Calculated properties

Compound  Space group  System  experiment  Theory  Remark  Result
barium gold germanide Ba2Au5Ge2  P4/mmm, #123  -  -  r2SCAN  -  E_above_hull 105 meV per atom; E_coh 3.72 eV atom⁻¹; density of states at the Fermi energy 0.34 per eV per atom; unrenormalized Sommerfeld coefficient γ0 7.29 mJ/(mol K²); density 9.47 g/cm³; formation energy per atom including spin-orbit coupling -0.494 eV atom⁻¹
calcium palladium bismuth antimonide Ca2Pd6BiSb  C2/m, #12  -  -  r2SCAN  -  E_above_hull 88 meV per atom; E_coh 3.92 eV atom⁻¹; density of states at the Fermi energy 0.27 per eV per atom; unrenormalized Sommerfeld coefficient γ0 6.4 mJ/(mol K²); density 8.65 g/cm³; formation energy per atom including spin-orbit coupling -0.548 eV atom⁻¹
clinopyroxene zinc metasilicate (ZnSiO3)  C2/c, #15  -  heat capacity = 84.8 J/(mol K) (monoclinic, 298 K)  r2SCAN  -  heat capacity Cv at 50 K 13.0 J/(mol K); heat capacity Cv at 100 K 34.0 J/(mol K); heat capacity Cv at 200 K 65.0 J/(mol K); heat capacity Cv at 298 K 84.0 J/(mol K); heat capacity Cv at 600 K 109.5 J/(mol K); heat capacity Cv at 1000 K 118.5 J/(mol K)
Pd8AlSe2  C2/m  -  -  r2SCAN  -  E_above_hull 52 meV per atom; E_coh 4.12 eV atom⁻¹; density of states at the Fermi energy 0.44 per eV per atom; unrenormalized Sommerfeld coefficient γ0 11.3 mJ/(mol K²); density 10.03 g/cm³
yttrium molybdate (Y2Mo3O12)  Pba2, #32  -  -  r2SCAN  -  S_vib at 50 K 36 J/(mol K); S_vib at 100 K 112 J/(mol K); S_vib at 200 K 262 J/(mol K); S_vib at 298 K 377 J/(mol K); S_vib at 600 K 626 J/(mol K); S_vib at 1000 K 830 J/(mol K)
MnRhPt6 intermetallic  P4/mmm, #123  -  -  r2SCAN  -  E_above_hull 28 meV per atom; E_coh 5.60 eV atom⁻¹; density of states at the Fermi energy 1.29 per eV per atom; unrenormalized Sommerfeld coefficient γ0 24.24 mJ/(mol K²); density 18.39 g/cm³; formation energy per atom including spin-orbit coupling -0.241 eV atom⁻¹
ZrPdPtZn intermetallic  F-43m, #216  -  -  r2SCAN  -  E_above_hull 83 meV per atom; E_coh 5.05 eV atom⁻¹; density of states at the Fermi energy 0.54 per eV per atom; unrenormalized Sommerfeld coefficient γ0 5.12 mJ/(mol K²); density 11.6 g/cm³; formation energy per atom including spin-orbit coupling -0.807 eV atom⁻¹
Y2Al3Si2  C2/m  -  -  r2SCAN  -  specific heat (300 K) 0.514 kJ/(kg K); electronic heat capacity 1.4 J/(mol K)
SrY12Co6 intermetallic  Im-3, #204  -  -  r2SCAN  -  E_above_hull 85 meV per atom; E_coh 4.18 eV atom⁻¹; density of states at the Fermi energy 0.59 per eV per atom; unrenormalized Sommerfeld coefficient γ0 26.2 mJ/(mol K²); density 5.06 g/cm³
LaMgGa6  Pmm2  -  -  r2SCAN  -  E_above_hull 132 meV per atom; E_coh 3.11 eV atom⁻¹; density of states at the Fermi energy 0.38 per eV per atom; unrenormalized Sommerfeld coefficient γ0 7.20 mJ/(mol K²); density 6.03 g/cm³
C7H7KO6S  P-1, #2  -  -  r²SCAN+rVV10  -  S_vib at 50 K 35 J/(mol K); S_vib at 100 K 95 J/(mol K); S_vib at 200 K 198 J/(mol K); S_vib at 298 K 284 J/(mol K); S_vib at 600 K 502 J/(mol K); S_vib at 1000 K 713 J/(mol K)
CsK2C2O6  C2/m, #12  -  -  r2SCAN  -  E_above_hull 39 meV per atom; E_coh 4.87 eV atom⁻¹; density of states at the Fermi energy 0.64 per eV per atom; unrenormalized Sommerfeld coefficient γ0 16.5 mJ/(mol K²); density 2.71 g/cm³
BaSiB2O6  R-3, #148  -  -  r2SCAN  -  S_vib at 50 K 10 J/(mol K); S_vib at 100 K 36 J/(mol K); S_vib at 200 K 90 J/(mol K); S_vib at 298 K 142 J/(mol K); S_vib at 600 K 267 J/(mol K); S_vib at 1000 K 380 J/(mol K)
NiPt2Sn8  P-1  -  -  r2SCAN  -  E_above_hull 109 meV per atom; E_coh 4.00 eV atom⁻¹; density of states at the Fermi energy 0.35 per eV per atom; unrenormalized Sommerfeld coefficient γ0 9.1 mJ/(mol K²); density 9.11 g/cm³; formation energy per atom including spin-orbit coupling -0.153 eV atom⁻¹
manganese cobalt boride Mn3Co20B6  Fm-3m, #225  -  -  r²SCAN, quasi-harmonic to first order, at constant pressure, with the electrons' part, if any  -  heat capacity at constant pressure at 300 K (r2SCAN) 652 J/(mol K)
Mg4CuGa intermetallic  I422, #97  -  -  r2SCAN  -  E_above_hull 24 meV per atom; E_coh 2.38 eV atom⁻¹; density of states at the Fermi energy 0.37 per eV per atom; unrenormalized Sommerfeld coefficient γ0 5.22 mJ/(mol K²); density 3.38 g/cm³
amorphous Si79C21 at 2.414 g/cm³  -  -  -  r²SCAN+rVV10  a learned potential made the glass  vibrational entropy at 300 K 2.00 k_B per atom; zero-point energy (ZPE) 73.8 meV per atom
Mg2Zr4CN  P-3m1  -  -  r2SCAN  -  E_above_hull 54 meV per atom; E_coh 5.58 eV atom⁻¹; density of states at the Fermi energy 0.60 per eV per atom; unrenormalized Sommerfeld coefficient γ0 11.36 mJ/(mol K²); density 4.89 g/cm³
manganese aluminum (MnAl)  Pnma, #62  -  MnAl (τ (L1_0), P4/mmm): density = 5.2 g/cm³  r2SCAN  -  E_above_hull 44 meV per atom; E_coh 3.69 eV atom⁻¹; density of states at the Fermi energy 0.42 per eV per atom; unrenormalized Sommerfeld coefficient γ0 2.00 mJ/(mol K²); density 4.87 g/cm³
HfPt  Pnma  -  HfPt (phase not stated): formation enthalpy = -226.7 kJ/mol (crystal structure not reported)  r2SCAN  -  E_above_hull 20 meV per atom; E_coh 7.22 eV atom⁻¹; density of states at the Fermi energy 0.59 per eV per atom; unrenormalized Sommerfeld coefficient γ0 2.80 mJ/(mol K²); density 16.64 g/cm³; formation energy per atom including spin-orbit coupling -1.202 eV atom⁻¹
Ni5Au intermetallic  P4/mmm, #123  -  -  PBEsol+DMFT  -  Sommerfeld parameter γ 129.90 mJ/(mol K²)
V3ReS6Se2  Imm2  -  -  PBEsol+DMFT  -  Sommerfeld parameter γ 26.74 mJ/(mol K²)
amorphous Zn35Si30W20Sn15 oxide  -  -  -  r²SCAN+rVV10  a learned potential made the glass  vibrational entropy at 300 K 2.39 k_B per atom; zero-point energy (ZPE) 79.1 meV per atom
MnNiAs  P-62m  -  -  r2SCAN  -  S_vib at 50 K 8.4 J/(mol K); S_vib at 100 K 31.5 J/(mol K); S_vib at 200 K 71.7 J/(mol K); S_vib at 298 K 99.0 J/(mol K); S_vib at 600 K 149.7 J/(mol K); S_vib at 1000 K 187.5 J/(mol K)
Co3Cu2 intermetallic  R-3m, #166  (10-11) facet, 6.4 Å film  -  PBEsol+DMFT  -  Sommerfeld parameter γ 119.10 mJ/(mol K²)
HfNbB4  Immm  -  -  r2SCAN  -  E_above_hull 0.0 meV per atom; E_coh 7.18 eV atom⁻¹; density of states at the Fermi energy 0.23 per eV per atom; unrenormalized Sommerfeld coefficient γ0 3.30 mJ/(mol K²); density 9.13 g/cm³; formation energy per atom including spin-orbit coupling -0.915 eV atom⁻¹
yttrium manganese tungsten oxide YMnW2O8  P2, #3  -  -  harmonic phonons (r²SCAN+U, with PBEsol+U's Born charges)  -  high-to-low edge ratio of the lowest vibrational band gap in r2SCAN with a Hubbard U correction (1 if no gap exists) 1.03; zero-point energy (r2SCAN+U) 68.0 meV per atom; lattice vibrational entropy at 298 K from r²SCAN+U harmonic phonons 234 J/(mol K); phonon heat capacity at 298 K in the harmonic approximation (r2SCAN+U) 227 J/(mol K)
LaRhAl5 intermetallic  P4/mmm, #123  -  -  r2SCAN  -  E_above_hull 86 meV per atom; E_coh 4.49 eV atom⁻¹; density of states at the Fermi energy 0.25 per eV per atom; unrenormalized Sommerfeld coefficient γ0 4.20 mJ/(mol K²); density 4.63 g/cm³
erbium scandium indium telluride Er2ScIn3Te6  C2/m, #12  -  -  r²SCAN+rVV10  4f levels left out  E_above_hull 25 meV per atom; density of states at the Fermi energy 0.05 per eV per atom; unrenormalized Sommerfeld coefficient γ0 1.4 mJ/(mol K²); density 6.48 g/cm³; formation energy per atom including spin-orbit coupling -1.057 eV atom⁻¹
BeZnSi2N4  I-4, #82  -  -  r2SCAN  -  heat capacity Cv at 50 K 5.6 J/(mol K); heat capacity Cv at 100 K 25.6 J/(mol K); heat capacity Cv at 200 K 73.6 J/(mol K); heat capacity Cv at 298 K 114.4 J/(mol K); heat capacity Cv at 600 K 168.8 J/(mol K); heat capacity Cv at 1000 K 187.2 J/(mol K)
a-(Ta0.56Nb0.44)2O5  -  -  -  r²SCAN+rVV10  a learned potential made the glass  vibrational entropy at 300 K 2.43 k_B per atom; zero-point energy (ZPE) 71.4 meV per atom
CuBiSrOSe2  P21/m, #11  -  -  r2SCAN  -  S_vib at 50 K 37.8 J/(mol K); S_vib at 100 K 96.6 J/(mol K); S_vib at 200 K 179.4 J/(mol K); S_vib at 298 K 234.0 J/(mol K); S_vib at 600 K 334.8 J/(mol K); S_vib at 1000 K 410.4 J/(mol K)